Simulation summary

With PBEsol, we obtain for In3Ga3Sb2As4 [Cm] a cell volume (24 atoms) of 653.1 Å³.
With PBEsol, we obtain for zircon-type ScAsO4 [I41/amd] a cell volume of 278.9 Å³, a number of formula units Z of 4 and a volume per atom of 11.62 Å³.
With PBE, we obtain for chalcopyrite CuInSe2 [I-42d] a cell volume of 407.6 Å³ and a number of formula units Z of 4.
Calculations on Pd3Se4 [Fd-3m] with BEEF-vdW yield a cell volume (Z = 8) of 1236 Å³ and a volume per atom of 22.07 Å³.
Calculations on VSn2Se6 [R-3] with rev-vdW-DF2 yield a cell volume (hexagonal axes) of 645.7 Å³ and a number of atoms in the cell of 27.
Calculations on BaCrF6 [R-3m] with r2SCAN+rVV10 yield a cell volume (hexagonal axes, 24 atoms) of 326.9 Å³.
Calculations on CsCu7 [P-3m1] with r2SCAN+rVV10 yield a cell volume (32 atoms) of 709.1 Å³.
With r2SCAN+D3(BJ), we obtain for InGa5Se2S4 [Cm] a cell volume of 561.2 Å³ and a number of formula units Z of 2.
With PBEsol, we obtain for InAl3AsP3 [Cm] a cell volume of 355.1 Å³ and a number of formula units Z of 2.
Calculations on Ta2RuCN2 [Cm] with MACE-MPA-0 (machine-learned potential) yield a cell volume of 136.5 Å³, a number of formula units Z of 2 and a volume per atom of 11.37 Å³.
Calculations on Sc2In2C [R-3m] with PBEsol yield a cell volume (hexagonal axes, 15 atoms) of 294.4 Å³.
With r²SCAN, we obtain for ThRuSiN [P4/nmm] a cell volume (Z = 2) of 141.9 Å³ and a volume per atom of 17.74 Å³.
With r²SCAN, we obtain for CsCO2N4 [P-1] a cell volume (16 atoms) of 245.0 Å³.
With vdW-DF, we obtain for Hf2SnSe6 [P-3m1] a cell volume of 259.5 Å³ and a number of atoms in the cell of 9.
Calculations on CdHgZn3S5 [R3m] with PET-OMat-S+D3(BJ) (machine-learned potential) yield a cell volume (hexagonal axes) of 652.8 Å³ and a number of formula units Z of 3.
Calculations on TiNbMo5 [Fmm2] with MACE-MPA-0 (machine-learned potential) yield a cell volume of 451.0 Å³, a number of formula units Z of 4 and a volume per atom of 16.11 Å³.